Simulation summary

Formula	Symmetry	Theory	Remark	Highest optical phonon frequency at Γ [1/cm]
Ru2NiAl3	P-3m1	SevenNet-0 (machine-learned potential)	without LO-TO splitting	272